r2SCAN+rVV10 with HSE06 band edges gives the CaS (100)/InAs (100) interface a barrier height for holes going from the film to the substrate of -1.42 eV and a barrier height for electrons going from the substrate to the film of 1.68 eV. DFT-r2SCAN predicts that In$_4$Sr (C2/m, #12) has a PDOS(E$_F$) of strontium 4d orbitals per eV per atom of Sr of 0.21, a PDOS(E$_F$) of indium 5s orbitals per eV per atom of In of 0.061 and a PDOS(E$_F$) of indium 5p orbitals per eV per atom of In of 0.27. r2SCAN shifted to the HSE06 gap gives KO$_8$Os$_2$Rb (I$\bar{4}$m2, #119) a calculated optical absorption onset relative to E$_g$ of 0.07 eV, a threshold energy for direct absorption of 10 per micrometer of 1.77 eV, an absorption coefficient at 589 nm from direct transitions of 0.00 per μm and an ideal solar conversion efficiency of a 0.5 micron thick PV cell without phonon-assisted absorption of 12.4 %. DFT-r2SCAN gives zinc(II) selenide (R3m, #160) a powder SHG coefficient of 12.7 pm/V, a max. d$_{SHG}$ (all polarizations parallel) of 25.1 pm/V and a nonlinear optical Miller delta δ$_M$ of 0.084 pm/V.